First-principles data

- Mg11As4Se5 in R-3m, no. 166: r2SCAN cell volume V (hexagonal axes) 1261 Å³, number of atoms in the cell 60
- WTa2N3 in P-6, no. 174: PET-OMat-S (machine-learned potential) cell volume 67.99 Å³, number of atoms in the cell 6